DFT results

VSb2/H-terminated diamond(110) contact by r²SCAN with HSE06 band edges (remark: this method failed its lab check) -> electron barrier 4.94 eV, hole barrier 0.35 eV
cubic YIr2(111)/orthorhombic SiS2(100) contact by r²SCAN+rVV10 with HSE06 band edges (remark: this method failed a lab check: a barrier's change between two metals on one substrate) -> electron barrier 1.76 eV, hole barrier 2.11 eV
MoIr on Ge(001) by r²SCAN with HSE06 band edges (remark: this method failed its lab check) -> electron barrier 0.49 eV, hole barrier 0.16 eV
fcc Ag(110)/orthorhombic Al2TiO5(010) contact by r²SCAN+rVV10 with HSE06 band edges (remark: this method failed a lab check: a barrier's change between two metals on one substrate) -> electron barrier 0.48 eV, hole barrier 4.24 eV
fcc Au(110)/rhombohedral KLuS2(10-14) contact, fit 2 by r²SCAN+rVV10 with HSE06 band edges (remark: this method failed a lab check: a barrier's change between two metals on one substrate) -> electron barrier 1.24 eV, hole barrier 2.04 eV
P63/mmc Mg(0001) on P63/mmc Sc2O2S(0001) by r²SCAN+rVV10 with HSE06 band edges (remark: this method failed a lab check: a barrier's change between two metals on one substrate) -> electron barrier 0.458 eV, hole barrier 2.79 eV
monolayer PdSe2 on As(01-12) by r²SCAN+rVV10 with HSE06 band edges (remark: this method failed a lab check: a barrier's change between two contacts, against spectra) -> electron barrier 0.873 eV, hole barrier 1.372 eV
monolayer WSe2 supported on Cu(111) by r²SCAN+rVV10 with HSE06 band edges (remark: this method failed a lab check: a barrier's change between two contacts, against spectra) -> electron barrier 0.633 eV, hole barrier 1.12 eV
TiRh3 on Ge(001) by r²SCAN with HSE06 band edges (remark: this method failed its lab check) -> electron barrier 0.62 eV, hole barrier 0.03 eV
tetragonal Sr2Nb5O9(001)/tetragonal HgI2(001) contact by r²SCAN+rVV10 with HSE06 band edges (remark: this method failed a lab check: a barrier's change between two metals on one substrate) -> electron barrier -0.00966 eV, hole barrier 1.78 eV
Pt(111)/quartz-type SiO2(0001) by r²SCAN+rVV10 with HSE06 band edges -> electron barrier 3.49 eV [lab value: Pt on SiO2 (amorphous): Schottky barrier for electrons 4.3 eV (film, 300 K, photoelectric threshold, metal into oxide, internal photoemission)]
Fm-3m ScSe(100) on I-42m Ag2ZnSnS4(001) by r²SCAN+rVV10 with HSE06 band edges (remark: this method failed a lab check: a barrier's change between two metals on one substrate) -> electron barrier 0.532 eV, hole barrier 0.793 eV
Zr3Si2 on Si(111), with segregated B by r²SCAN with HSE06 band edges (remark: this method failed its lab check) -> electron barrier 0.43 eV, hole barrier 0.69 eV
Ni3Si/Si(111) contact, with N segregated at the interface by r²SCAN with HSE06 band edges (remark: this method failed its lab check) -> electron barrier 0.59 eV, hole barrier 0.53 eV
bcc Ta(110)/orthorhombic SiSe2(010) contact by r²SCAN+rVV10 with HSE06 band edges (remark: this method failed a lab check: a barrier's change between two metals on one substrate) -> electron barrier 1.55 eV, hole barrier 1.11 eV
1T-PdTe2(0001)/ε-ZnO2H2(001) contact by r²SCAN+rVV10 with HSE06 band edges (remark: this method failed a lab check: a barrier's change between two metals on one substrate) -> electron barrier 2.02 eV, hole barrier 2.90 eV